Calculated properties

Compound & Symmetry & System & Method & Remark & Result \\
\hline
Tb$_3$FeGaS$_7$ & P6$_3$, no. 173 & - & r2SCAN meta-GGA & - & average Bader volume per Tb atom 16.0 Å3; average Bader volume per Fe atom 10.6 Å3; average Bader volume per Ga atom 11.4 Å3; average Bader volume per S atom 25.3 Å3 \\
Ta$_7$Rh$_{24}$Pt$_9$ & P$\bar{6}$m2, no. 187 & - & r2SCAN meta-GGA & - & formation energy per atom -0.46 eV per atom \\
Zn$_3$InGaO$_6$ & Cm, no. 8 & - & r2SCAN meta-GGA & - & elastic stiffness constant C$_{11}$ 214 GPa; elastic stiffness constant C$_{12}$ 124 GPa; elastic stiffness constant C$_{13}$ 122 GPa; elastic stiffness constant C$_{22}$ 248 GPa; elastic stiffness constant C$_{23}$ 139 GPa; elastic stiffness constant C$_{33}$ 241 GPa \\
Rb$_3$Ag$_2$CaBr$_9$ & P$\bar{3}$m1, no. 164 & - & r²SCAN+rVV10 & - & Drude plasma energy ħΩ_p 1.02 eV; root-mean-square Fermi velocity 2.39 ×10⁵ m/s; ρ$_{0λ}$ product 121 ×10⁻¹⁶ Ω m²; ħω_p,min 0.66 eV; highest plasma frequency ω$_p$ in any direction 1.16 eV; ρλ along the most favorable axis 97.3 ×10⁻¹⁶ Ω m² \\
non-crystalline Si$_{0.62}$B$_{0.17}$Y$_{0.11}$Al$_{0.1}$O$_{1.316}$N$_{0.329}$ & - & - & r²SCAN+rVV10 & a learned potential made the glass & specific heat capacity in the harmonic approximation at 100 K 0.229 J/(g K); specific heat capacity in the harmonic approximation at 150 K 0.370 J/(g K); specific heat capacity in the harmonic approximation at 200 K 0.492 J/(g K); specific heat capacity in the harmonic approximation at 250 K 0.594 J/(g K); specific heat capacity in the harmonic approximation at 300 K 0.681 J/(g K); specific heat capacity in the harmonic approximation at 400 K 0.812 J/(g K) \\
Ta$_2$O$_5$ & Pmmn, no. 59 & - & r2SCAN meta-GGA & - & conduction-band Fröhlich electron–phonon coupling constant 2.00; electron polaron binding energy 170 meV; polaron-renormalized electron effective mass 0.83 m_0; average ħω_LO 84 meV \\
NaLi2CuBr4 & I-42m & Na on Cu's site, in equilibrium with the phases into which the crystal would decompose & r²SCAN+rVV10 with HSE06 band edges & - & formation energy ΔE$_f$ with the Fermi level at the center of the bandgap 0.23 eV \\
Sr$_2$SnS$_4$ & Pnma, no. 62 & - & r²SCAN+rVV10 & - & shortest Sn–S distance 2.37 Å; shortest Sr–S distance 2.92 Å \\
Sr7Mn7O20 & P2/m & - & r²SCAN+U & - & magnetization M 0.00 μB per atom \\
NiPd2Pt & C2/m & - & r2SCAN meta-GGA & - & width of the photon-energy range with hyperbolic dispersion 0.00 eV; absorptive part ε$_2$ of the interband dielectric function averaged from 800 to 2500 nm 63 \\
K$_2$NaTlAs$_2$ & Ibam, no. 72 & - & r²SCAN+rVV10 shifted to the HSE06 gap & - & n$_a$(589 nm) 2.98; b-axis refractive index at 589 nm 3.33; refractive index n$_c$ at 589 nm 4.14 \\
CoCr$_2$SeS$_3$ & Imm2, no. 44 & T = 600 K & r2SCAN meta-GGA & - & frequency below which phonons contribute 50% of κ$_L$ 55 cm⁻¹; frequency below which phonons contribute 90% of κ$_L$ 108 cm⁻¹ \\
CoRh$_2$Ga$_4$ & R$\bar{3}$m, no. 166 & - & r2SCAN meta-GGA & - & average Bader volume per Co atom 11.6 Å3; average Bader volume per Rh atom 18.3 Å3; average Bader volume per Ga atom 13.1 Å3 \\
non-crystalline Ga$_9$Sb$_{12}$Te$_{79}$ & - & - & HSE06 hybrid DFT & a learned potential made the glass & calculated bandgap without tail states 1.141 eV \\
K$_3$TlBr$_4$ & I4/mmm, no. 139 & - & r²SCAN+rVV10 & - & elastic stiffness constant C$_{11}$ 46.8 GPa; elastic stiffness constant C$_{12}$ 4.7 GPa; elastic stiffness constant C$_{13}$ 4.8 GPa; elastic stiffness constant C$_{33}$ 46.7 GPa; elastic stiffness constant C$_{44}$ 4.1 GPa; elastic stiffness constant C$_{66}$ 4.2 GPa \\
MgZn$_2$S$_3$ & I$\bar{4}$m2, no. 119 & under 1 GPa pressure & PET-OMat-S (machine-learned potential) & - & cell volume per atom 20.8 Å³ per atom \\
CsKSn$_2$Sb$_2$ & P3m1, no. 156 & - & r²SCAN+rVV10 & - & E$_{hull}$ 0.0 meV atom⁻¹; cohesive energy per atom 2.81 eV per atom; mass density 4.72 g cm⁻³; formation energy with SOC -0.440 eV per atom \\
Hf$_4$TiN$_4$ & I4/m, no. 87 & - & r2SCAN meta-GGA & the magnetic order is undecided & magnetization M 0.04 μB per atom \\
NaGeO$_6$I & P312, no. 149 & - & PBEsol+D3(BJ) & without LO-TO splitting & highest optical phonon frequency at Γ 702 cm⁻¹ \\
Rh$_2$CoIn & I4/mmm, no. 139 & - & AM05 & - & electronic DOS in a window of about ±0.2 eV centered on the Fermi energy 1.450 states/eV per atom; mean Fermi speed 2.203 10⁵ m/s; electron spin polarization in an energy window around E$_F$ -56.87 %; largest local magnetic moment (spin contribution) 1.864 Bohr magnetons \\
Zr$_2$Rh$_3$Si$_4$ & Cmce, no. 64 & - & r2SCAN meta-GGA & - & CIELAB lightness L* 76; CIE 1976 a* coordinate -1; CIELAB yellow-blue coordinate b* 6; chroma in the CIE L*a*b* colour space 6 \\
HfWSi & Pnma, no. 62 & - & DFT (PBEsol) & - & cell volume per atom 16.3 Å³ per atom \\
PtZn$_3$ & Pmm2, no. 25 & - & DFT-LDA & - & lowest zone-centre optic mode frequency (negative when imaginary) 99.99 cm⁻¹ \\
Sr3Ga3TaSi2O14 & P321 & - & r²SCAN, corrected for spin-orbit coupling & - & calculated band gap 4.69 eV \\
tetragonal LaOF (100)/tetragonal CdSiAs$_2$ (101) & - & - & r²SCAN+rVV10 & - & work of separation W$_{sep}$ 0.604 J/m²; shortest nearest-neighbour distance across the interface 2.19 Å; interface dipole potential -1.67 eV \\
Ni2Rh9Ir & P4/mmm & - & r2SCAN meta-GGA & - & Ni 3d electron count per atom (filled states) 8.7; mean energy of the filled nickel 3d states measured from the Fermi level -2.18 eV; Rh 4d electron count per atom (filled states) 8.2; mean energy of the filled rhodium 4d states measured from the Fermi level -3.11 eV; Ir 5d electron count per atom (filled states) 7.8; mean energy of the filled iridium 5d states measured from the Fermi level -3.77 eV \\
Y$_3$MgAl$_2$ & P4/mmm, no. 123 & - & r2SCAN meta-GGA & - & modulus of the aluminum nuclear quadrupole coupling e²Qq/h 2.19 MHz; highest ν$_{NQR}$(Al) 0.657 MHz \\
Cr$_5$Ir$_6$Ga & Immm, no. 71 & - & r2SCAN meta-GGA & - & Ga-site V$_{zz}$ 1.76 ×10²¹ V/m²; gallium electric field gradient (EFG) asymmetry parameter 0.39; modulus of the gallium nuclear quadrupole coupling e²Qq/h 7.29 MHz; highest ν$_{NQR}$(Ga) 3.73 MHz \\
Y$_4$Se$_3$SCl$_4$ & Fmm2, no. 42 & sheared by +0.75% between the [100] and [001] axes & rVV10 & - & lowest zone-centre optic mode frequency (negative when imaginary) 58.73 cm⁻¹ \\
MnTiVSe2S2 & Cm & (201) surface, ending in half a plane of Mn over S, from the bulk band edges & r2SCAN meta-GGA & - & surface ionization energy 4.57 eV \\
baddeleyite-type TiO$_2$ & P2$_1$/c, no. 14 & electron transport & r²SCAN + SOC & - & thermoelectric power at 300 K and a carrier density of 1e+18 cm⁻³ -756 μV K⁻¹; thermoelectric power at 300 K and a carrier density of 1e+19 cm⁻³ -558 μV K⁻¹; thermoelectric power at 300 K and a carrier density of 1e+20 cm⁻³ -362 μV K⁻¹; thermoelectric power at 300 K and a carrier density of 1e+21 cm⁻³ -179 μV K⁻¹ \\
Ni$_6$Zn$_2$Ga$_3$Al & P3m1, no. 156 & - & r2SCAN meta-GGA & - & G 50 GPa; Young modulus 137 GPa \\